At the r²SCAN+rVV10 level, trigonal Bi4InSe7 [P-3m1] (-2% isotropic strain within the (0001) plane) shows an energy relative to the unstrained cell of 4.188 meV/atom and a mean in-plane stress, positive in tension of -1.399 GPa.
According to MACE-MPA-0 (machine-learned potential), Heusler TiCo2Sn [Fm-3m] (+3% biaxial strain in the (110) plane, other dimensions held) has an energy relative to the unstrained cell of 26.80 meV/atom and a mean in-plane stress, positive in tension of 9.544 GPa.
At the MACE-MPA-0 (machine-learned potential) level, monoclinic Y4MgSe7 [Cm] (+2% [010] uniaxial strain) shows an energy relative to the unstrained cell of 2.977 meV/atom and a uniaxial stress, positive in tension of 1.854 GPa.
At the MEAM (force field) level, L12 Pt3V (+1% isotropic strain within the (001) plane) shows an energy relative to the unstrained cell of 2.377 meV/atom and a mean in-plane stress, positive in tension of 2.846 GPa.
According to optPBE-vdW, In2Ga3As3Sb2 [R3m] (+1.5% uniaxial strain along [0001], other dimensions held) has an energy relative to the unstrained cell of 1.777 meV/atom and a uniaxial stress, positive in tension of 1.366 GPa.
At the GGA-PBEsol level, orthorhombic PuGe [Pnma] (+1.5% biaxial strain in (100), no Poisson relaxation) (remark: doubtful) shows an energy relative to the unstrained cell of 4.894 meV/atom.
At the rev-vdW-DF2 level, monoclinic Mo2ZrO8 [C2/m] (+1.6% [001] uniaxial strain) shows an energy relative to the unstrained cell of -0.271 meV/atom and a uniaxial stress, positive in tension of 0.087 GPa.
According to GGA-PBEsol, trigonal ordered MgS0.5Te0.5 [P3m1] (+2.25% isotropic strain within the (0001) plane) has an energy relative to the unstrained cell of 5.732 meV/atom and a mean in-plane stress, positive in tension of 1.444 GPa.
At the optB88-vdW level, cubic InIrZrMg [F-43m] (+3% isotropic strain within the (001) plane) shows an energy relative to the unstrained cell of 9.872 meV/atom and a mean in-plane stress, positive in tension of 3.024 GPa.
At the GGA-PBEsol level, orthorhombic Au4Sr4As3P [Imm2] (-1.5% biaxial strain in (001), no Poisson relaxation) shows an energy relative to the unstrained cell of 3.291 meV/atom and a mean in-plane stress, positive in tension of -1.468 GPa.
At the CHGNet 0.3.0+D3(BJ) (machine-learned potential) level, Rb4HClBr2 [P2/m] (-1% uniaxial strain along [001]) shows an energy relative to the unstrained cell of 0.149 meV/atom and a uniaxial stress, positive in tension of -0.128 GPa.
At the SevenNet-l3i5 (machine-learned potential) level, cubic Ni7W [Fm-3m] (+0.8% [111] uniaxial strain) shows an energy relative to the unstrained cell of 0.729 meV/atom and a uniaxial stress, positive in tension of 2.593 GPa.